Compound, Space group, Method, Volume of the conventional unit cell [Å³], Number of formula units Z
Ta6Mo, C2/m, GGA-PBEsol, 241.9, 2